Computed values

| formula | method | distance from the site [Å] | shift of the vacuum level [eV] |
|---|---|---|---|
| CH4 adsorbed at the Ca site of MgO(001) under +2% strain | PBE-D3 | 3.04 | -0.18 |